Q: What does HSE give for the oxygen 1s core state in V2Ba3O8 [R-3m, #166]?
A: The binding energy with respect to the top of the valence band is 526.18 eV.

Q: What does HSE give for the phosphorus 2p3/2 core state in AlGa7P8 [F-43m, #216]?
A: The binding energy with respect to the top of the valence band is 127.90 eV.

Task: estimate the HSE result for the tin 3d5/2 core state in SnMg2GeP4 [I-4, #82].
Answer: binding energy with respect to the top of the valence band 482.34 eV

Task: estimate the r²SCAN result for the Sc 2p core level of orthorhombic LaScO3 [Pnma] (reference: scandium, in space group 194).
Answer: binding energy with respect to the top of the valence band 397.96 eV, shift in binding energy -0.34 eV, core-level shift excluding final-state screening -2.95 eV and final-state relaxation component of ΔBE 2.61 eV

Q: What does r²SCAN give for the Si 2p core level of Cu2HgSiS4 [Pmn21] (reference: silicon, in space group 227)?
A: The binding energy with respect to the top of the valence band is 101.01 eV, the shift in binding energy is 2.22 eV, the core-level shift excluding final-state screening is 1.92 eV and the final-state relaxation component of ΔBE is 0.30 eV.

Task: estimate the r²SCAN result for the oxygen 1s core state in delafossite AlAgO2 [R-3m, #166] (reference: IrO2, in space group 136).
Answer: binding energy with respect to the top of the valence band 529.30 eV, shift in binding energy -0.70 eV, core-level shift excluding final-state screening -2.47 eV and final-state relaxation component of ΔBE 1.77 eV

Q: What does r²SCAN give for the oxygen 1s core state in Ti2SrBaO6 [I4mm, #107] (reference: IrO2, in space group 136)?
A: The binding energy with respect to the top of the valence band is 527.76 eV, the shift in binding energy is -2.24 eV, the core-level shift excluding final-state screening is -3.35 eV and the final-state relaxation component of ΔBE is 1.11 eV.

Q: What does r²SCAN give for the O 1s core level of Ca2Ga2O5 [Ima2] (reference: IrO2, in space group 136)?
A: The binding energy with respect to the top of the valence band is 528.64 eV, the shift in binding energy is -1.36 eV, the core-level shift excluding final-state screening is -3.19 eV and the final-state relaxation component of ΔBE is 1.83 eV.

Q: What does r²SCAN give for the nickel 2p core state in NiMg3O4 [Pm-3m, #221] (reference: NiAl, in space group 221)?
A: The binding energy with respect to the top of the valence band is 853.11 eV, the shift in binding energy is 0.31 eV, the core-level shift excluding final-state screening is -1.09 eV and the final-state relaxation component of ΔBE is 1.41 eV.

Task: estimate the HSE result for the boron 1s core state in β-SiB3.
Answer: binding energy with respect to the top of the valence band 186.19 eV

Q: What does r²SCAN give for the Ta 4f core level of M'-LuTaO4 [P2/c] (reference: tantalum, in space group 229)?
A: The binding energy with respect to the top of the valence band is 23.41 eV, the shift in binding energy is 1.81 eV, the core-level shift excluding final-state screening is -0.16 eV and the final-state relaxation component of ΔBE is 1.97 eV.

Task: estimate the r²SCAN result for the arsenic 3d core state in luzonite-type GaIn3As4 [P-43m, #215] (reference: arsenic, in space group 166).
Answer: binding energy with respect to the top of the valence band 40.20 eV, shift in binding energy -1.50 eV, core-level shift excluding final-state screening -1.66 eV and final-state relaxation component of ΔBE 0.17 eV

Task: estimate the r²SCAN result for the phosphorus 2p core state in CsH2PO2 [Pnma, #62] (reference: CoP, in space group 62).
Answer: binding energy with respect to the top of the valence band 130.16 eV, shift in binding energy 0.66 eV, core-level shift excluding final-state screening -2.38 eV and final-state relaxation component of ΔBE 3.04 eV

Q: What does HSE give for the sulfur 2p3/2 core state in CaBa2S3 [Immm, #71]?
A: The binding energy with respect to the top of the valence band is 159.01 eV.

Q: What does HSE give for the O 1s core level of Ca3SiO [Imma]?
A: The binding energy with respect to the top of the valence band is 529.66 eV.

Q: What does r²SCAN give for the silicon 2p core state in orthorhombic Ba2SiO4 (reference: silicon, in space group 227)?
A: The binding energy with respect to the top of the valence band is 98.49 eV, the shift in binding energy is -0.30 eV, the core-level shift excluding final-state screening is -2.32 eV and the final-state relaxation component of ΔBE is 2.02 eV.

Q: What does r²SCAN give for the Sn 3d core level of Sn3O4 [P21/c] (reference: white tin, in space group 141)?
A: The binding energy with respect to the top of the valence band is 485.23 eV, the shift in binding energy is 0.33 eV, the core-level shift excluding final-state screening is -1.19 eV and the final-state relaxation component of ΔBE is 1.52 eV.

Task: estimate the r²SCAN result for the N 1s core level of beta-Ge3N4 [P63/m] (reference: TiN, in space group 225).
Answer: binding energy with respect to the top of the valence band 396.29 eV, shift in binding energy -0.88 eV, core-level shift excluding final-state screening -2.05 eV and final-state relaxation component of ΔBE 1.17 eV

Q: What does HSE give for the Mg 2p3/2 core level of MgHg3Te4 [P-43m]?
A: The binding energy with respect to the top of the valence band is 49.75 eV.

Q: What does r²SCAN give for the Al 2p core level of Al3BN4 [Cm] (reference: aluminium, in space group 225)?
A: The binding energy with respect to the top of the valence band is 71.33 eV, the shift in binding energy is -1.37 eV, the core-level shift excluding final-state screening is -3.21 eV and the final-state relaxation component of ΔBE is 1.84 eV.

Q: What does r²SCAN give for the phosphorus 2p core state in Zn2VO9P2 [I4cm, #108] (reference: CoP, in space group 62)?
A: The binding energy with respect to the top of the valence band is 132.71 eV, the shift in binding energy is 3.21 eV, the core-level shift excluding final-state screening is 0.52 eV and the final-state relaxation component of ΔBE is 2.69 eV.

Task: estimate the r²SCAN result for the O 1s core level of Sr2Cu3O5 [Cmmm] (reference: IrO2, in space group 136).
Answer: binding energy with respect to the top of the valence band 528.67 eV, shift in binding energy -1.33 eV, core-level shift excluding final-state screening -2.12 eV and final-state relaxation component of ΔBE 0.80 eV

Task: estimate the r²SCAN result for the arsenic 3d core state in CuAu-ordered AlGaAs2 (reference: arsenic, in space group 166).
Answer: binding energy with respect to the top of the valence band 40.15 eV, shift in binding energy -1.55 eV, core-level shift excluding final-state screening -1.97 eV and final-state relaxation component of ΔBE 0.42 eV

Task: estimate the r²SCAN result for the titanium 2p core state in layered perovskite TiSr2O4 (reference: titanium, in space group 194).
Answer: binding energy with respect to the top of the valence band 455.25 eV, shift in binding energy 1.45 eV, core-level shift excluding final-state screening -0.46 eV and final-state relaxation component of ΔBE 1.92 eV

Q: What does r²SCAN give for the magnesium 2p core state in Mg2CaAs2 [P-3m1, #164] (reference: magnesium, in space group 194)?
A: The binding energy with respect to the top of the valence band is 49.66 eV, the shift in binding energy is 0.16 eV, the core-level shift excluding final-state screening is -0.73 eV and the final-state relaxation component of ΔBE is 0.88 eV.

Task: estimate the HSE result for the cadmium 3d5/2 core state in Cd4Te3Se [P-43m, #215].
Answer: binding energy with respect to the top of the valence band 402.09 eV

Q: What does r²SCAN give for the Al 2p core level of Al4SbAs3 [P-43m] (reference: aluminium, in space group 225)?
A: The binding energy with respect to the top of the valence band is 72.79 eV, the shift in binding energy is 0.09 eV, the core-level shift excluding final-state screening is -0.48 eV and the final-state relaxation component of ΔBE is 0.57 eV.

Q: What does r²SCAN give for the tin 3d core state in K2NiF4-type SnBa2O4 (reference: white tin, in space group 141)?
A: The binding energy with respect to the top of the valence band is 484.19 eV, the shift in binding energy is -0.71 eV, the core-level shift excluding final-state screening is -2.43 eV and the final-state relaxation component of ΔBE is 1.72 eV.

Q: What does r²SCAN give for the boron 1s core state in α-B6O (reference: ZrB2, in space group 191)?
A: The binding energy with respect to the top of the valence band is 187.56 eV, the shift in binding energy is -0.34 eV, the core-level shift excluding final-state screening is -1.42 eV and the final-state relaxation component of ΔBE is 1.08 eV.

Q: What does HSE give for the Se 3d5/2 core level of Zn3Se2S [Cc]?
A: The binding energy with respect to the top of the valence band is 52.47 eV.

Q: What does r²SCAN give for the tin 3d core state in rutile SnO2 [P42/mnm, #136] (reference: white tin, in space group 141)?
A: The binding energy with respect to the top of the valence band is 484.65 eV, the shift in binding energy is -0.25 eV, the core-level shift excluding final-state screening is -2.09 eV and the final-state relaxation component of ΔBE is 1.84 eV.

Task: estimate the HSE result for the aluminum 2p3/2 core state in AlIn3Sb4 [P-43m, #215].
Answer: binding energy with respect to the top of the valence band 73.16 eV